Compound	Space group	Method	Remark	Result
Ti3AuN	Pm-3m	HISS	doubtful	unit cell volume 68.93 Å³; number of atoms in the cell 5; volume per atom 13.79 Å³
Mg3Y3RhSi2	P-62m	DFT-r2SCAN	-	unit cell volume 191.2 Å³; number of atoms in the cell 9
orthorhombic platinum monogermanide	-	DFT-PBE	-	unit cell volume (8 atoms) 135.0 Å³
Rb2AgAlH6	I4/mmm	DFT-r2SCAN	-	unit cell volume (20 atoms) 284.0 Å³
Hf<sub>3</sub>Ni<sub>3</sub>Ga	No. 63	r²SCAN+rVV10	-	unit cell volume (Z = 4) 437.4 Å³
Re<sub>3</sub>BC	No. 186	DFT-r2SCAN	-	unit cell volume (Z = 2) 111.3 Å³
Ru<sub>2</sub>Si	No. 189	PET-OMat-S (machine-learned potential)	-	unit cell volume 122.7 Å³; number of formula units Z 3
Y<sub>3</sub>MgSn<sub>2</sub>	No. 189	DFT-r2SCAN	-	unit cell volume 496.8 Å³; number of formula units Z 3
dilead molybdate	No. 107	AM05	-	unit cell volume 299.5 Å³; number of formula units Z 2
LiBa<sub>4</sub>Ga<sub>5</sub>Se<sub>12</sub>	No. 114	DFT-PBE	-	unit cell volume (Z = 2) 1263 Å³
ordered TiGa<sub>0.5</sub>Al<sub>2.5</sub>	No. 55	DFT-r2SCAN	-	unit cell volume 246.2 Å³; number of atoms in the cell 16
NbCrSi	P-62m	DFT-PBEsol	-	unit cell volume (9 atoms) 123.0 Å³
CdGaSbS	No. 160	DFT-r2SCAN	-	unit cell volume (hexagonal axes) 326.3 Å³; number of atoms in the cell 12
BaMgLa<sub>2</sub>O<sub>5</sub>	No. 71	PBEsol+D3	-	unit cell volume 272.4 Å³; number of formula units Z 2
C15 LuRh<sub>2</sub>	No. 227	PET-OMATPES (a learned potential that was trained on r²SCAN), at its own relaxed structure and not DFT's	-	unit cell volume 407.5 Å³; number of atoms in the cell 24
cesium bismuth bromide	No. 164	PBE+D3	-	unit cell volume 543.9 Å³; number of atoms in the cell 14